DFT results

crystal; space group; method; result
Ag2Al; Cmcm, no. 63; LDA; "volume of the unit cell (Z = 4) 187.7 Å³; volume per atom 15.64 Å³"
SrCaLa2Ag2Te6; Pm, no. 6; MACE-MPA-0 (machine-learned potential); "unit cell volume 398.9 Å³; number of formula units Z 1"
SnSi3; R3m, no. 160; PBEsol; "unit cell volume (hexagonal axes, 12 atoms) 279.9 Å³; volume per atom 23.33 Å³"
Fe5Ti3O12; P1, no. 1; r2SCAN+U; "unit cell volume 209.0 Å³; number of atoms in the cell 20; volume per atom 10.45 Å³"
MgCdS2; P4/mmm, no. 123; HSE06; "volume of the conventional unit cell 76.34 Å³; number of atoms in the cell 4"
La2TeBr2; P-3m1; vdW-DF3-opt2; "cell volume V 168.5 Å³; number of atoms in the cell 5"
ZnSiAs2; P4/mmm, no. 123; PBEsol; "unit cell volume 67.26 Å³; number of atoms in the cell 4"
YRu5Al7; Imm2, no. 44; PBEsol; unit cell volume (Z = 2) 400.9 Å³